Computed values

When LaRu2P2 (I4/mmm) is calculated with r2SCAN, the degree of cancellation of the positive thermal expansivity contribution by negative-γ phonon modes at T = 300 K (r2SCAN meta-GGA) is 4 % and the direction-averaged CLTE at 300 K (full QHA with r2SCAN) is 8.6 ppm/K.